According to r2SCAN, AgInZr (P6̄m2, no. 187) has an E_hull of 42 meV per atom, a crystal binding energy relative to isolated atoms of 3.90 eV per atom, a density of states at the Fermi level of 0.29 per eV per atom, an unrenormalized Sommerfeld coefficient γ0 of 2.01 mJ/(mol K²) and a calculated density of 8.42 g/cm3.